Computed values

Within r2SCAN+rVV10, amorphous Ge<sub>8</sub>Se<sub>60</sub>Te<sub>32</sub> (remark: a learned potential made the glass) is found to have a density (d) of 4.864 g/cm³, a Young modulus of 15.981 GPa, an average coordination number Z of 2.292, an average bond length of 2.523 angstrom and a formation energy E<sub>f</sub> of 0.028 eV atom⁻¹.
The (11-20) surface of Re3Fe4Pd (P-6m2) was studied in DFT (r2SCAN), where its surface energy equals 2.61 J/m2.
Within DFT (r2SCAN), MgNbRu2 (P4/mmm) is found to have a η<sub>Q</sub>(Ru) of 0.01, a Ru quadrupolar coupling constant C<sub>Q</sub> (absolute value) of 62.9 MHz and a highest Ru NQR frequency of 18.9 MHz.
Within DFT (r2SCAN), Pd<sub>4</sub>AgAu (P2/c, no. 13) is found to have a principal EFG component V<sub>zz</sub> at the Ag site of 1.33 ×10²¹ V/m².